Calculated properties

indium germanate (Fd-3m, no. 227)
functional: r2SCAN with HSE06 band edges
p-type limit of E_F − E_V: 1.49 eV
n-type pinning energy below the conduction band minimum: -0.84 eV

MgB9N (R-3m)
functional: r2SCAN with HSE06 band edges
p-type limit of E_F − E_V: -0.60 eV
n-type pinning energy below the conduction band minimum: 0.00 eV

cubic BaF2 (Fm-3m)
functional: r2SCAN with HSE06 band edges
remark: only lower bounds
p-type limit of E_F − E_V: 0.18 eV
n-type pinning energy below the conduction band minimum: 0.33 eV

ordered Mg0.75Hg0.25Te (P-43m, no. 215)
functional: r2SCAN+rVV10 with HSE06 band edges
p-type limit of E_F − E_V: 0.35 eV
n-type pinning energy below the conduction band minimum: 0.01 eV

NH4CsF2 (Pnma, no. 62)
functional: r2SCAN with HSE06 band edges
remark: only lower bounds
p-type limit of E_F − E_V: 3.95 eV
n-type pinning energy below the conduction band minimum: 2.00 eV

gallium selenide (C2/m, no. 12)
functional: r2SCAN+rVV10 with HSE06 band edges
p-type limit of E_F − E_V: -0.41 eV
n-type pinning energy below the conduction band minimum: -0.07 eV

BaMg5As4 (P-3m1, no. 164)
functional: r2SCAN with HSE06 band edges
p-type limit of E_F − E_V: -0.20 eV
n-type pinning energy below the conduction band minimum: -0.29 eV